Simulation summary

Cu on the Cd site in stannite Cu2CdSnS4 (at the chemical potential limit most favorable to the defect) was studied in r2SCAN with HSE06 band edges, where its defect formation enthalpy with the Fermi energy at midgap equals 0.31 eV.
tetragonal Co1 Pd9 Zn2 [P4/mmm] was studied in DFT-r2SCAN, where its total magnetic moment per atom equals 0.00 μ_B/atom.
Holes in tetragonal Ag1 Al1 Mg2 S4 [I-42m] was studied in r2SCAN with spin–orbit coupling, where its thermopower at 300 K for a doping level of 1e+18 cm⁻³ equals 704 μV/K, its thermopower at 300 K for a doping level of 1e+19 cm⁻³ equals 506 μV/K, its thermopower at 300 K for a doping level of 1e+20 cm⁻³ equals 311 μV/K and its thermopower at 300 K for a doping level of 1e+21 cm⁻³ equals 136 μV/K.
cubic Ag1 Cr1 Cs2 I6 [Fm-3m] was studied in r2SCAN+U+rVV10, where its convex hull distance ΔE_hull equals 25 meV atom⁻¹, its volumetric mass density equals 5.19 g/cm³ and its formation energy per atom including spin-orbit coupling equals -0.985 eV atom⁻¹.
CaGa2Ge2 [P-3m1] was studied in DFT-r2SCAN, where its total magnetic moment per atom equals 0.00 μ_B/atom.
Within r2SCAN with HSE06 band edges, Pd3Be on amorphous ZrO2 (remark: a learned potential made the glass; doubtful) is found to have a p-type barrier height of 3.324 eV.
Within r2SCAN+rVV10, Fr2SnTeSe2 [C2/m] is found to have a calculated minimum direct band gap of 1.82 eV, a calculated E_g^SOC of 1.69 eV and a calculated lowest direct bandgap including spin-orbit interaction of 1.76 eV.
monoclinic Cu2 Ge1 O4 [C2/c] (+2.4% strain applied along the [100] axis) was studied in DFT-r2SCAN, where its lowest optical phonon frequency at Γ (imaginary shown as negative) equals 112.4 1/cm.
beta-BiI was studied in r2SCAN+rVV10, where its splitting of the top two valence bands equals 0.31 eV.
Within DFT-r2SCAN, orthorhombic Ba1 N2 V1 [Cmce] (for T = 300 K) is found to have a phonon frequency at 50% of cumulative κ_lat (grain size 100 nm) of 84 1/cm and a phonon frequency at 90% of cumulative κ_lat (grain size 100 nm) of 350 1/cm.
triclinic Ag1 Cl8 Li2 Th1 [P-1] was studied in r2SCAN+rVV10, where its total magnetic moment per atom equals 0.00 μ_B/atom.
tetragonal Ir2 Nb1 Pt1 [P4/mmm] was studied in DFT-r2SCAN, where its average Bader volume of Nb equals 11.2 Å^3, its average Bader volume of Ir equals 16.3 Å^3 and its average Bader volume of Pt equals 16.4 Å^3.
Within DFT-r2SCAN, orthorhombic Rh2 Sc1 Sn2 [Pmmn] is found to have a mean formation energy of a set of vacancies of 1.23 eV.
orthorhombic Cd1 Lu1 N1 O1 [Pmma] was studied in SevenNet-l3i5 (machine-learned potential) (remark: without LO-TO splitting), where its highest Γ-point phonon frequency equals 511 1/cm.
Within DFT-HSE06, Pt3GeO8 [P2/m] is found to have a total magnetic moment per atom of 0.00 μ_B/atom.
the GaAsO4(01-12)/ScTaO4(110) interface, fit 2 was studied in r2SCAN+rVV10 with HSE06 band edges, where its VBO (GaAsO4 relative to ScTaO4) equals -0.952 eV and its CBO (GaAsO4 relative to ScTaO4) equals -1.43 eV.
MnPtCu2 [I4/mmm] (+4.5% uniaxial strain along [110], other dimensions held) was studied in DFT-r2SCAN, where its lowest optical phonon frequency at Γ (imaginary shown as negative) equals 132.8 1/cm.
The (100) surface of ZrPtSn [F-43m] (ending in Pt over ZrSn and, on the other side, ending in ZrSn over Pt) was studied in DFT-r2SCAN, where its mean surface energy γ equals 2.02 J m⁻² and its average tensile surface stress (τ_11 + τ_22)/2 equals 1.5 N/m.
TiTeHI [R3m] was studied in r2SCAN+D3(BJ), where its enthalpy of formation equals -0.75 eV atom⁻¹.
Pd2TiSb [P4/mmm] was studied in DFT-r2SCAN, where its plasma frequency equals 3.43 eV, its r.m.s. Fermi speed equals 3.88 ×10⁵ m/s, its figure of merit ρ_0λ equals 17.5 ×10⁻¹⁶ Ω m², its lowest plasma frequency ω_p equals 3.03 eV, its largest principal plasma frequency equals 4.12 eV and its figure of merit ρλ along the optimal transport axis equals 13.5 ×10⁻¹⁶ Ω m².
Within r2SCAN+U+rVV10, orthorhombic Co1 Mn2 O6 [Cmce] is found to have a μ_0M of 0.87 T.
monoclinic Cd1 Se3 Zn2 [Cc] was studied in r2SCAN with spin–orbit coupling, where its intrinsic carrier concentration n_i at T = 900 K equals 3.1e+15 cm^-3.
Within DFT-r2SCAN, cubic N6 Ta3 Y1 [Ia-3] is found to have a total magnetic moment per atom of 0.00 μ_B/atom.
SrPt5P2 [Immm] was studied in DFT-r2SCAN, where its partial DOS of Sr 4d states at E_F per eV and Sr atom equals 0.27, its partial DOS of Pt 5d states at E_F per eV and Pt atom equals 0.58 and its partial DOS of P 3p states at E_F per eV and P atom equals 0.52.